crystal  symmetry  theory  result
Zr2ScFe2Cu  I4mm  GGA-PBEsol  cell volume V (24 atoms) 374.8 Å³; volume per atom 15.62 Å³
ZrHfO$_{4}$  No. 65  GGA-PBE  unit cell volume 154.2 Å³; number of atoms in the cell 12